Calculations on Nb2Co4Zn3 (C2/m, no. 12) with DFT (r2SCAN) yield a DOS at EF of 0.33 per eV per atom. Calculations on Mg2Pt (I4/mcm, no. 140) with DFT (r2SCAN) yield a DOS at EF of 0.23 per eV per atom. With DFT (r2SCAN), we obtain for EuTa2O6 (P4/mmm, no. 123) a DOS at EF of 0.26 per eV per atom. Calculations on ZrPtSb (Pnma, no. 62) with DFT (r2SCAN) yield a DOS at EF of 0.69 per eV per atom.